Compound; Space group; Method; Remark; Net moment [μB/formula unit]
cobalt monosilicide (CoSi); Pmmn, orthorhombic; r2SCAN; another spin order may be lower; 0.56
Mn1 Zn3; Pm3̄m, cubic; LDA; not the ground state; 1.72
Si₅C₅H₂; Cmc2₁, orthorhombic; r²SCAN+rVV10; -; 0.00
Ta2TiVGe4; P2/m; PBEsol; another spin order may be lower; 0.67
orthorhombic ferric molybdate; -; r2SCAN; -; 0.00
Ge3 O8 Si1; Cmmm, orthorhombic; HSE06; -; 0.00
Ir3 Ni1; I4/mmm, tetragonal; r²SCAN+rVV10; -; 1.23
F6 Mo1 Na1 Rb1; P312, trigonal; vdW-DF2; another spin order may be lower; 2.00
ScMnFeCoC; Pmmm; r2SCAN; another spin order may be lower; 4.00
VZr2S3Se3; P3m1; LDA+SOC; another spin order may be lower; 1.05
Fe1 Mn2 Si1; F4̄3m, cubic; HSE06; not the ground state; 10.83
B3 C2 Nb4; Cmcm, orthorhombic; r2SCAN; -; 0.00